Calculated properties

According to r²SCAN, ZnMgTe2 (P-4m2) has a unit-cell volume of 124.6 Å³ and a number of formula units Z of 1.
At the GGA-PBEsol level, Al2Nb3Hf3C4 (P3m1) shows a unit-cell volume (Z = 1) of 168.5 Å³.
At the PET-OMat-S (machine-learned potential) level, Zn5MgS6 (P3m1) shows a unit-cell volume (12 atoms) of 248.2 Å³ and a volume per atom of 20.68 Å³.
According to SevenNet-0+D3(BJ) (machine-learned potential), gamma-GaSe (R3m) has a unit-cell volume (hexagonal axes, 12 atoms) of 297.6 Å³.
At the GGA-PBEsol level, TiNbRu6 (P4/mmm) shows a unit-cell volume of 112.3 Å³, a number of atoms in the cell of 8 and a volume per atom of 14.03 Å³.
According to r2SCAN+D3(BJ), orthorhombic CuTe has a unit-cell volume (Z = 2) of 89.65 Å³ and a volume per atom of 22.41 Å³.
According to r²SCAN, Li8Ag (I4/mmm) (remark: doubtful) has a unit-cell volume (Z = 2) of 328.3 Å³.
According to r2SCAN+rVV10, GaCdAsO (P63) has a unit-cell volume (Z = 6) of 486.2 Å³ and a volume per atom of 20.26 Å³.